Computed values

* KVCl₆ (C2/c): r²SCAN mass density 2.49 g/cm^3, energy relative to competing phases 18 meV per atom, cohesive energy (E_coh) 3.14 eV/atom
* Cs₂TaClF₆ (C2/m): r²SCAN energy above the convex hull 38 meV per atom, cohesive energy (E_coh) 4.83 eV/atom, mass density 4.36 g/cm^3, ΔHf (incl. SOC) -3.239 eV/atom
* Al₂At₃ (I4₁/amd): GGA-PBEsol mass density 6.549 g/cm^3, average nearest-neighbor distance ⟨dNN⟩ 3.276 Å, lattice constant a 6.499 Å, cell length c 16.42 Å, avg. NN distance at the Al site (11 neighbors) 3.647 Å
* ZnSnSbP (Cc): r²SCAN+rVV10 (remark: without LO-TO splitting) highest optical phonon frequency at Γ 331 cm⁻¹
* Cs₂MnAlS₄ (Fddd): r²SCAN+rVV10 enthalpy of formation -1.34 eV/atom
* Ti2Nb8Rh (C2/m): r²SCAN ρλ figure of merit along the worst transport axis 10.2 ×10⁻¹⁶ Ω m²
* sinoite (Si₂ON₂), fluorine in an interstitial position: the study of a defect (r²SCAN, against HSE06's band edges) ΔHf of the defect at EF = E_VBM + Eg/2 in its most favorable growth limit 1.83 eV, interstitial formation energy at mid-gap (elemental reference) -2.00 eV
* SrFeCr₂O₈ (C2/m): r²SCAN+U elastic modulus c46 -15.2 GPa